According to DFT (r2SCAN), Mo2Mn4Zn3C3 in No. 15 has an energy above hull of 54 meV/atom, a cohesive energy of 4.36 eV/atom, a states at Fermi level of 0.14 per eV per atom, an unenhanced Sommerfeld coefficient of 4.0 mJ/(mol K²) and a density of 7.44 g/cm³.
At the DFT (r2SCAN) level, ScCrGe2 in No. 55 shows an energy above hull of 0.0 meV/atom, a cohesive energy of 4.33 eV/atom, a states at Fermi level of 0.37 per eV per atom, an unenhanced Sommerfeld coefficient of 3.52 mJ/(mol K²) and a density of 6.02 g/cm³.
At the DFT (r2SCAN) level, HfZrTiPd4As4 in No. 6 shows an energy above hull of 7 meV/atom, a cohesive energy of 4.90 eV/atom, a states at Fermi level of 0.10 per eV per atom, an unenhanced Sommerfeld coefficient of 2.6 mJ/(mol K²), a density of 8.97 g/cm³ and a formation energy with spin-orbit coupling of -0.843 eV/atom.
At the DFT (r2SCAN) level, Mg3Ni6Ga2 in No. 229 shows an energy above hull of 52 meV/atom, a cohesive energy of 3.79 eV/atom, a states at Fermi level of 0.47 per eV per atom, an unenhanced Sommerfeld coefficient of 12.2 mJ/(mol K²) and a density of 6.16 g/cm³.
At the DFT (r2SCAN) level, CaMg8Ag4 in No. 139 shows an energy above hull of 11 meV/atom, a cohesive energy of 2.26 eV/atom, a states at Fermi level of 0.42 per eV per atom, an unenhanced Sommerfeld coefficient of 12.9 mJ/(mol K²) and a density of 4.05 g/cm³.
According to DFT (r2SCAN), BaAuGe2 in No. 63 has an energy above hull of 28 meV/atom, a cohesive energy of 3.87 eV/atom, a states at Fermi level of 0.40 per eV per atom, an unenhanced Sommerfeld coefficient of 3.72 mJ/(mol K²), a density of 8.04 g/cm³ and a formation energy with spin-orbit coupling of -0.579 eV/atom.
At the DFT (r2SCAN) level, V2Ni9Rh in P4/mmm shows an energy above hull of 76 meV/atom, a cohesive energy of 4.82 eV/atom, a states at Fermi level of 0.65 per eV per atom, an unenhanced Sommerfeld coefficient of 18.5 mJ/(mol K²) and a density of 9.18 g/cm³.
According to DFT (r2SCAN), Ca2Au2In3Al in Cm has an energy above hull of 18 meV/atom, a cohesive energy of 3.36 eV/atom, a states at Fermi level of 0.28 per eV per atom, an unenhanced Sommerfeld coefficient of 5.36 mJ/(mol K²), a density of 7.75 g/cm³ and a formation energy with spin-orbit coupling of -0.650 eV/atom.
At the r2SCAN+rVV10 level, Ba2PtBiN in No. 123 shows an energy above hull of 47 meV/atom, a cohesive energy of 4.47 eV/atom, a states at Fermi level of 0.26 per eV per atom, an unenhanced Sommerfeld coefficient of 3.05 mJ/(mol K²), a density of 8.24 g/cm³ and a formation energy with spin-orbit coupling of -0.882 eV/atom.
At the DFT (r2SCAN) level, Y3CuAl2 in No. 123 shows an energy above hull of 46 meV/atom, a cohesive energy of 4.27 eV/atom, a states at Fermi level of 0.57 per eV per atom, an unenhanced Sommerfeld coefficient of 8.10 mJ/(mol K²) and a density of 4.69 g/cm³.
At the DFT (r2SCAN) level, Rb2YOsO6 in Fm-3m shows an energy above hull of 20 meV/atom, a cohesive energy of 5.17 eV/atom, a states at Fermi level of 0.37 per eV per atom, an unenhanced Sommerfeld coefficient of 8.6 mJ/(mol K²), a density of 6.31 g/cm³ and a formation energy with spin-orbit coupling of -2.100 eV/atom.
According to DFT (r2SCAN), LaRu4B4 in P42/n has an energy above hull of 10 meV/atom, a cohesive energy of 6.51 eV/atom, a states at Fermi level of 0.72 per eV per atom, an unenhanced Sommerfeld coefficient of 15.30 mJ/(mol K²) and a density of 8.54 g/cm³.